* ordered Hg$_{0.2}$Zn$_{0.8}$Se$_{0.2}$Te$_{0.8}$ [Cm]: DFT-PBEsol unit cell volume (20 atoms) 558.3 Å³
* wurtzite SnC [P63mc]: DFT-PBEsol cell volume V (Z = 2) 66.36 Å³, volume per atom 16.59 Å³